[r2SCAN+rVV10 with HSE06 band edges] tetragonal GdVO4(110)/tetragonal MgSiAs2(100) interface (remark: 4f levels left out): ΔE_v (GdVO4 relative to MgSiAs2) = -3.86 eV, ΔE_c (GdVO4 relative to MgSiAs2) = -1.16 eV
[r2SCAN+rVV10 with HSE06 band edges] tetragonal BaSrTi2O6(100) [perovskite (110)]/orthorhombic Bi2SiO5(110) interface: ΔE_v (BaSrTi2O6 relative to Bi2SiO5) = -0.620 eV
[r2SCAN+rVV10 with HSE06 band edges] orthorhombic PbZrO3(001)/tetragonal BaWO4(001) interface: ΔE_v (PbZrO3 relative to BaWO4) = 2.28 eV, ΔE_c (PbZrO3 relative to BaWO4) = -0.40 eV
[r2SCAN+rVV10 with HSE06 band edges] hexagonal YSF(0001)/monoclinic BaO2H2(001) interface: ΔE_v (YSF relative to BaO2H2) = 0.69 eV, ΔE_c (YSF relative to BaO2H2) = -2.25 eV
[r2SCAN+rVV10 with HSE06 band edges] Pnma SrCaGe(001) on P42/mnm SnO2(100): ΔE_v (SrCaGe relative to SnO2) = 3.42 eV, ΔE_c (SrCaGe relative to SnO2) = 1.42 eV
[r2SCAN+rVV10 with HSE06 band edges] I4/mmm BaO2(001) on F-43m ZnTe(100): ΔE_v (BaO2 relative to ZnTe) = -2.14 eV, ΔE_c (BaO2 relative to ZnTe) = -0.32 eV
[r2SCAN+rVV10 with HSE06 band edges] cubic PbF2(110)/tetragonal Cu2HgSiTe4(001) interface: ΔE_v (PbF2 relative to Cu2HgSiTe4) = -3.16 eV, ΔE_c (PbF2 relative to Cu2HgSiTe4) = 1.57 eV
[r2SCAN+rVV10 with HSE06 band edges] orthorhombic ScAlO3(001)/rhombohedral GeTe(11-20) interface: ΔE_v (ScAlO3 relative to GeTe) = -3.49 eV, ΔE_c (ScAlO3 relative to GeTe) = 2.35 eV
[r2SCAN+rVV10 with HSE06 band edges] P-4m2 Si3Ge(210) [diamond structure (310)] on P4mm PbTiO3(100): ΔE_v (Si3Ge relative to PbTiO3) = 2.33 eV, ΔE_c (Si3Ge relative to PbTiO3) = 0.29 eV
[r2SCAN+rVV10 with HSE06 band edges] hexagonal MoSe2(0001)/hexagonal BN(0001) interface: ΔE_v (MoSe2 relative to BN) = 1.43 eV, ΔE_c (MoSe2 relative to BN) = -2.69 eV
[r2SCAN+rVV10 with HSE06 band edges] tetragonal Ag2BaGeS4(001)/monoclinic ZrO2(11-1) interface: ΔE_v (Ag2BaGeS4 relative to ZrO2) = 2.39 eV, ΔE_c (Ag2BaGeS4 relative to ZrO2) = -1.19 eV
[r2SCAN+rVV10 with HSE06 band edges] cubic SrCl2(111)/rhombohedral CdCl2(0001) interface: ΔE_v (SrCl2 relative to CdCl2) = 0.906 eV, ΔE_c (SrCl2 relative to CdCl2) = 2.69 eV
[r2SCAN+rVV10 with HSE06 band edges] tetragonal BaTiO3(110)/tetragonal MnF2(100) interface: ΔE_v (BaTiO3 relative to MnF2) = -0.50 eV, ΔE_c (BaTiO3 relative to MnF2) = -2.03 eV
[r2SCAN+rVV10 with HSE06 band edges] orthorhombic GaO2H(100)/tetragonal CdZnTe2(001) [zincblende (100)] interface: ΔE_v (GaO2H relative to CdZnTe2) = -4.14 eV, ΔE_c (GaO2H relative to CdZnTe2) = -0.14 eV
[r2SCAN+rVV10 with HSE06 band edges] trigonal Te(10-10)/orthorhombic OsAs2(101) interface: ΔE_v (Te relative to OsAs2) = 0.185 eV, ΔE_c (Te relative to OsAs2) = -0.657 eV
[r2SCAN+rVV10 with HSE06 band edges] orthorhombic Rb2PtS2(011)/cubic Ar(111) interface, coincidence cell 2: ΔE_v (Rb2PtS2 relative to Ar) = 7.65 eV, ΔE_c (Rb2PtS2 relative to Ar) = -0.355 eV
[r2SCAN+rVV10 with HSE06 band edges] rhombohedral LaAlO3(0001)/orthorhombic Si2N2O(100) interface, coincidence cell 3: ΔE_v (LaAlO3 relative to Si2N2O) = -0.264 eV, ΔE_c (LaAlO3 relative to Si2N2O) = -1.67 eV
[HSE06] cubic AlAs(110)/tetragonal InGaP2(112) [zincblende (110)] interface, coincidence cell 4 (remark: this method missed its lab check): ΔE_v (AlAs relative to InGaP2) = -0.13 eV, ΔE_c (AlAs relative to InGaP2) = 0.05 eV
[r2SCAN+rVV10 with HSE06 band edges] R-3m NaLuS2(10-14) on F-43m ZnSe(110): ΔE_v (NaLuS2 relative to ZnSe) = -0.50 eV, ΔE_c (NaLuS2 relative to ZnSe) = 0.40 eV
[r2SCAN+rVV10 with HSE06 band edges] tetragonal Ca4As2O(001)/cubic InAs(110) interface: ΔE_v (Ca4As2O relative to InAs) = 0.0610 eV, ΔE_c (Ca4As2O relative to InAs) = 1.63 eV
[r2SCAN+rVV10 with HSE06 band edges] monoclinic La2Si2O7(011)/tetragonal Ag2ZnSnS4(001) interface: ΔE_v (La2Si2O7 relative to Ag2ZnSnS4) = -1.96 eV, ΔE_c (La2Si2O7 relative to Ag2ZnSnS4) = 3.66 eV
[r2SCAN+rVV10 with HSE06 band edges] rhombohedral YOF(0001)/orthorhombic Y3TaO7(110) interface: ΔE_v (YOF relative to Y3TaO7) = 0.0527 eV, ΔE_c (YOF relative to Y3TaO7) = 1.65 eV
[r2SCAN+rVV10 with HSE06 band edges] Fm-3m BaO(100) on P-4m2 Ga2AsP(100) [zincblende (110)], fit 2: ΔE_v (BaO relative to Ga2AsP) = -1.33 eV, ΔE_c (BaO relative to Ga2AsP) = 0.133 eV
[r2SCAN+rVV10 with HSE06 band edges] Fm-3m Mg2Si(111) on Fm-3m CaF2(111): ΔE_v (Mg2Si relative to CaF2) = 7.47 eV, ΔE_c (Mg2Si relative to CaF2) = -1.49 eV
[r2SCAN+rVV10 with HSE06 band edges] Fm-3m PrN(100) on P-62m CaAgAs(10-10) (remark: 4f levels left out): ΔE_v (PrN relative to CaAgAs) = -0.87 eV
[r2SCAN+rVV10 with HSE06 band edges] tetragonal Ca4As2O(001)/cubic Li2AgSb(110) interface: ΔE_v (Ca4As2O relative to Li2AgSb) = -1.56 eV, ΔE_c (Ca4As2O relative to Li2AgSb) = -0.37 eV
[r2SCAN+rVV10 with HSE06 band edges] hexagonal BaAgP(0001)/tetragonal Sm2O2Te(103) interface (remark: 4f levels left out): ΔE_v (BaAgP relative to Sm2O2Te) = 1.92 eV, ΔE_c (BaAgP relative to Sm2O2Te) = 0.631 eV
[r2SCAN+rVV10 with HSE06 band edges] Fm-3m Li3Sb(100) on Fm-3m NaI(100): ΔE_v (Li3Sb relative to NaI) = 3.78 eV, ΔE_c (Li3Sb relative to NaI) = 0.343 eV
[r2SCAN+rVV10 with HSE06 band edges] Fd-3m La2Zr2O7(110) on F-43m ScAuSn(110): ΔE_v (La2Zr2O7 relative to ScAuSn) = -4.28 eV, ΔE_c (La2Zr2O7 relative to ScAuSn) = 1.11 eV
[r2SCAN+rVV10 with HSE06 band edges] monoclinic La2SiO5(100)/rhombohedral BaSiF6(10-10) interface: ΔE_v (La2SiO5 relative to BaSiF6) = 3.33 eV, ΔE_c (La2SiO5 relative to BaSiF6) = -0.75 eV
[r2SCAN+rVV10 with HSE06 band edges] P-6c2 BaTiSi3O9(0001) on I4/mcm TlInSe2(110): ΔE_v (BaTiSi3O9 relative to TlInSe2) = -3.29 eV, ΔE_c (BaTiSi3O9 relative to TlInSe2) = 0.831 eV
[r2SCAN+rVV10 with HSE06 band edges] F-43m AlSb(100) on I4/mcm SrS2(001): ΔE_v (AlSb relative to SrS2) = -0.0103 eV, ΔE_c (AlSb relative to SrS2) = -0.832 eV